{"formula": "La3ZrN4", "sg": "C2/m, monoclinic", "xc": "r²SCAN", "cell volume per atom [Å3/atom]": 17}
{"formula": "Sc2V4Zn3N3", "sg": "C2/c, monoclinic", "xc": "r²SCAN", "Sc-site Vzz [×10²¹ V/m²]": 2.65, "Sc-site field-gradient asymmetry parameter": 0.05, "magnitude of e²qQ/h at the Sc site [MHz]": 14.1, "frequency of the uppermost Sc NQR line [MHz]": 3.02}
{"formula": "SrCa8Sb6", "sg": "R-3, rhombohedral", "case": "Sn(Sb), 1 out of 12", "xc": "HSE", "computed widest DOS gap near the Fermi level EF [eV]": 0.667, "computed E_LUMO − E_HOMO [eV]": 0.000}
{"formula": "MgHgZn2Te4", "sg": "I-42m", "xc": "TASK", "computed offset of the lowest direct gap above the band gap from the TASK meta-GGA [eV]": 0.00}
{"formula": "Sr4Fe3IrSi4", "sg": "Pm, monoclinic", "xc": "r2SCAN+rVV10", "ωp [eV]": 1.24, "vF,rms [×10⁵ m/s]": 1.91, "ρλ [×10⁻¹⁶ Ω m²]": 66.8, "smallest principal plasma frequency [eV]": 0.88, "ħω_p (max) [eV]": 1.53, "product of bulk resistivity and mean free path (ρ0λ) along the optimal axis [×10⁻¹⁶ Ω m²]": 44.9}
{"formula": "AcPdPt2Ga2", "sg": "P-3m1, trigonal", "xc": "r²SCAN", "average QTAIM atomic volume of Ac [Å3]": 24.6, "average QTAIM atomic volume of Pd [Å3]": 16.7, "average QTAIM atomic volume of Pt [Å3]": 24.7, "average QTAIM atomic volume of Ga [Å3]": 13.4}
{"formula": "Ba2PoO", "sg": "P4/nmm", "xc": "r2SCAN + spin-orbit coupling", "valence-band spin splitting [meV]": 0.00, "spin-splitting parameter α of the valence band [eV Å]": 0.00, "spin-orbit-induced spin splitting in the conduction band [meV]": 0.00, "conduction-band spin-splitting coefficient α [eV Å]": 0.00}
{"formula": "YZn3As3", "sg": "Ama2, orthorhombic", "xc": "r²SCAN", "Y 4d electron count per atom (filled states)": 2.0, "Zn 3d electron count per atom (filled states)": 10, "barycentre of the filled part of the Zn 3d band referenced to the valence band edge Ev [eV]": -7.57, "As 4s electron count per atom (filled states)": 1.7, "barycentre of the filled part of the As 4s band referenced to the valence band edge Ev [eV]": -11.37, "As 4p electron count per atom (filled states)": 4.5}
{"formula": "TiV2Se4", "sg": "C2/m, monoclinic", "case": "600 K", "xc": "r²SCAN", "phonon frequency at which cumulative κ_lat reaches 50% of the total [cm^-1]": 61, "phonon frequency at which cumulative κ_lat reaches 90% of the total [cm^-1]": 134}
{"formula": "Fe12CoGe3", "sg": "Pm-3m", "xc": "r²SCAN", "imaginary part of the dielectric function at 633 nm": 21}
{"formula": "BaNiSn2Ge", "sg": "I4mm, tetragonal", "xc": "r²SCAN", "magnitude of e²qQ/h at the Ni site [MHz]": 6.03, "frequency of the uppermost Ni NQR line [MHz]": 3.02, "Sn-site Vzz [×10²¹ V/m²]": 20.3, "Sn-site field-gradient asymmetry parameter": 0.02, "Ge-site Vzz [×10²¹ V/m²]": -5.92, "Ge-site field-gradient asymmetry parameter": 0.00}
{"formula": "Sn3Ge2C", "sg": "I-4m2, tetragonal", "case": "-2% uniaxial deformation along [001]", "xc": "LDA", "near-Fermi-level density of states (DOS, window half-width ≈ 0.2 eV) [states/eV per atom]": 0.151, "strain energy per atom [meV/atom]": 2.102, "stress along the uniaxial loading direction (positive for tension) [GPa]": -1.381}
{"formula": "AgIn2NiBiSb", "sg": "C2, monoclinic", "xc": "r²SCAN", "cell volume per atom [Å3/atom]": 22}
{"formula": "Ti3MnCu2Al3", "sg": "P-62m, hexagonal", "xc": "r²SCAN", "Al 3p electron count per atom (filled states)": 2.6, "centre of gravity of the occupied Al 3p states with respect to the Fermi energy [eV]": -3.02}
{"formula": "Rb2RuCl5F", "sg": "I4mm", "xc": "r2SCAN+rVV10", "maximum spin moment within an atomic sphere [Bohr magnetons]": 1.11}
{"formula": "amorphous Nb2O5", "case": "Ag on Nb's site, mean over sites", "xc": "r²SCAN", "remark": "the same calculation in HSE06 failed its lab check; a learned potential made the glass", "(2-/4-) defect level above the top of the valence band [eV]": 1.49, "(0/3-) defect level above the top of the valence band [eV]": 1.16, "(-/4-) defect level above the top of the valence band [eV]": 1.36}
{"formula": "CsNaPo", "sg": "P4/nmm, tetragonal", "case": "(100) surface plane, film 5.4 angstroms in thickness", "xc": "HSEsol", "remark": "doubtful: it includes the strain energy of another functional's geometry", "surface energy [J/m^2]": 0.2}
{"formula": "Ruddlesden-Popper Sr2TiO4", "sg": "I4/mmm", "case": "Li on Sr's site", "xc": "r2SCAN with HSE06 band edges", "PL FWHM (300 K, electron capture, initial charge 0) [eV]": 0.66}
{"formula": "Mg5ZnO6", "sg": "C2/m, monoclinic", "case": "N(O), Wyckoff position 4i (0.25, 0, 0.75)", "xc": "r2SCAN with HSE06 band edges", "(0/-) defect level above the top of the valence band [eV]": 2.14, "(0/-) defect level below the bottom of the conduction band [eV]": 3.36}
{"formula": "Ti2O3F2", "sg": "Cmmm", "case": "(011) surface", "xc": "r²SCAN", "surface energy [J/m^2]": 0.8}
{"formula": "CsNdTe2", "sg": "R-3m, rhombohedral", "xc": "HSE", "relaxation-time-normalized electrical conductivity of the undoped crystal at 900 K [×10¹⁸ per Ω m s]": 9.4e-05}
{"formula": "Y3Pd4Sn", "sg": "Pm, monoclinic", "xc": "r²SCAN", "average QTAIM atomic volume of Y [Å3]": 15.8, "average QTAIM atomic volume of Pd [Å3]": 24.7, "average QTAIM atomic volume of Sn [Å3]": 23.0}
{"formula": "Zr6Co5Cu", "sg": "Immm, orthorhombic", "xc": "r2SCAN + spin-orbit coupling", "copper orbital moment m_orb for S ∥ a [Bohr magnetons]": 0.006, "local orbital moment on Cu for spin quantisation along the c axis [Bohr magnetons]": 0.006}
{"formula": "Zn3CdTe4", "sg": "Amm2, orthorhombic", "xc": "Stillinger-Weber (force field)", "lowest optical phonon frequency at Γ (imaginary shown as negative) [cm^-1]": 24.36}